Simulation summary

r2SCAN+rVV10 gives orthorhombic Nb₃Mo₃TlIn₂B₆ (Immm, orthorhombic) an average surface energy of the equilibrium crystal shape of 0.68 J/m², a Wulff area fraction of the main facet family of 80 %, an equilibrium crystal shape (ECS) flatness of 7.41, an elongation of the equilibrium morphology of 1.15, a Wadell sphericity of the Wulff polyhedron of 0.50 and a ΔE_f (5 nm particle) of -0.387 eV per atom.
r²SCAN gives SnO (P213) (remark: with most of the surface rearranged) an average surface energy of the equilibrium crystal shape of 0.39 J/m², an equilibrium crystal shape (ECS) flatness of 1, an elongation of the equilibrium morphology of 1, a Wadell sphericity of the Wulff polyhedron of 0.95 and a ΔE_f (5 nm particle) of -1.199 eV per atom.
r2SCAN+rVV10 gives tetragonal KNaNd₄Co₄Si₄ (P4mm, tetragonal) an average surface energy of the equilibrium crystal shape of 0.63 J/m², a Wulff area fraction of the main facet family of 63 %, an equilibrium crystal shape (ECS) flatness of 3.51, an elongation of the equilibrium morphology of 1, a Wadell sphericity of the Wulff polyhedron of 0.71 and a ΔE_f (5 nm particle) of -0.375 eV per atom.
r²SCAN gives rhombohedral Zr₂CS (zirconium sulfocarbide) (R-3m, rhombohedral) an average surface energy of the equilibrium crystal shape of 1.37 J/m², a Wulff area fraction of the main facet family of 84 %, an equilibrium crystal shape (ECS) flatness of 1.13, an elongation of the equilibrium morphology of 1, a Wadell sphericity of the Wulff polyhedron of 0.84 and a ΔE_f (5 nm particle) of -1.292 eV per atom.